According to r2SCAN, hexagonal Fe4TmB (space group P6/mmm) (remark: 4f moments left out) has a magnetic moment of 8.37 μB per formula unit.